Compound  System  Method  Longest distance from Ag to its first shell of neighbours [Å]
face-centered cubic metallic silver  -0.75% biaxial strain in the (001) plane  PBEsol  2.873